Simulation summary

According to PBEsol, In [I4/mmm] has a resistivity–mean free path product in the basal plane of 6.652 10⁻¹⁶ Ω m² and a ρλ product along [001] of 7.574 10⁻¹⁶ Ω m². According to PBEsol, NbW2 [I4/mmm] has a resistivity–mean free path product in the basal plane of 8.699 10⁻¹⁶ Ω m² and a ρλ product along [001] of 10.30 10⁻¹⁶ Ω m². At the r2SCAN level, MoB [P-6m2] shows a resistivity–mean free path product in the basal plane of 6.662 10⁻¹⁶ Ω m² and a ρλ product along [001] of 3.982 10⁻¹⁶ Ω m². At the r2SCAN level, HfTa₂C₃ (hafnium tantalum carbide) [#164] shows a resistivity–mean free path product in the basal plane of 10.44 10⁻¹⁶ Ω m², a ρλ product along [001] of 12.08 10⁻¹⁶ Ω m², a Poisson's ratio from the Hill-averaged bulk and shear moduli of 0.203, a polycrystalline longitudinal elastic wave velocity vl of 6.643 km s⁻¹, a polycrystalline transverse sound velocity of 4.056 km s⁻¹ and an elastic Debye temperature θD of 590.6 K.